Calculated properties

Fe3AlO6 (space group Ia-3) by r²SCAN+U -> net magnetization μ₀M with unconstrained spin directions 0.00 T, stabilization energy of the lowest collinear or noncollinear state relative to the ferromagnet 80 meV per magnetic atom